First-principles data

Crystal, Symmetry, Theory, Result
ZnNi2Ta, "P4/mmm, #123", r2SCAN, imaginary part of the interband dielectric function at 3 eV 11; imaginary part of the interband dielectric function at 5 eV 9.8
SnPdAs2, "C2/m, #12", r2SCAN, V_zz(Sn) 20.2 ×10²¹ V/m²; EFG asymmetry parameter η at the Sn site 0.40; V_zz(As) -11.6 ×10²¹ V/m²; EFG asymmetry parameter η at the As site 0.26; modulus of the arsenic nuclear quadrupole coupling e²Qq/h 87.3 MHz; As NQR frequency ν_NQR (highest line) 44.1 MHz